Mg$_{2}$Ge$_{2}$PSb$_{3}$ [C2, monoclinic] / HSE / cell volume: 457.6 Å³ / number of formula units Z: 2 / volume per atom: 28.60 Å³
B$_{4}$NP$_{2}$As [Pmm2, orthorhombic] / GFN1-xTB (tight binding) / unit cell volume: 85.65 Å³ / number of formula units Z: 1